[DFT (r2SCAN)] stannite Cu2CdSnS4 [I-42m], (110) surface, ending in Cu2S2 over CdSnS2, from the bulk band edges: E_vac − E_VBM = 5.7 eV
[hybrid DFT (HSE06)] C20H31N8O11V3Zn2 (010) surface [P1], half a plane of H termination above N, from the bulk band edges: E_vac − E_VBM = 6.7 eV